Simulation summary

Crystal	Symmetry	Functional	Result
MgGaScSe2Te2	C2	PBEsol	unit cell volume (Z = 2) 417.4 Å³
Na3Ni2O6	C2/m	r2SCAN	unit-cell volume 235.4 Å³; number of formula units Z 2
La3C2	P-3m1	MS-B86bl	volume of the conventional unit cell 129.3 Å³; number of atoms in the cell 5; volume per atom 25.85 Å³
tungsten vanadium carbide WV3C4	Pmm2	LDA	unit cell volume 73.83 Å³; number of formula units Z 1
HfTi2Ni2Pd2As4	Pm	r2SCAN	unit cell volume (11 atoms) 177.9 Å³
intermetallic TiNi4Al5	P4/mmm	rSCAN	unit cell volume (Z = 1) 125.4 Å³; volume per atom 12.54 Å³
Ni3Cu3Sn2	R-3m	PET-OMat-S (machine-learned potential)	volume of the conventional unit cell (hexagonal axes) 328.0 Å³; number of formula units Z 3
Ta2Nb2MoWP6	Amm2	r2SCAN	conventional cell volume 369.0 Å³; number of formula units Z 2; volume per atom 15.38 Å³
WHfTeS3	Cm	BEEF-vdW	unit cell volume (Z = 2) 283.4 Å³
Ti2TlN	R3m	r2SCAN	cell volume V (hexagonal axes, Z = 3) 177.1 Å³
tin bismuth telluride SnBi2Te4	R-3m	rVV10	unit cell volume (hexagonal axes) 745.2 Å³; number of atoms in the cell 21
indium osmium vanadium oxide In12OsV3O28	Imm2	r2SCAN	unit cell volume (88 atoms) 1061 Å³
intermetallic MoPd3	R-3m	r2SCAN+rVV10	volume of the unit cell (hexagonal axes) 177.8 Å³; number of formula units Z 3
intermetallic ScPt4Ga	P4/mmm	r2SCAN	conventional cell volume (Z = 2) 185.0 Å³; volume per atom 15.42 Å³
In2GaP2As	Cm	PET-OMat-S (machine-learned potential)	volume of the conventional unit cell 613.4 Å³; number of formula units Z 4; volume per atom 25.56 Å³
Y4CS2	Cmmm	PET-OMAD-S (machine-learned potential)	unit cell volume 307.9 Å³; number of formula units Z 2